DFT results

formula & method & γ$_{int}$ [J/m²] \\
\hline
N-terminated diamond (111) covered by Ni$_{3}$Sb & r2SCAN & 3.43 \\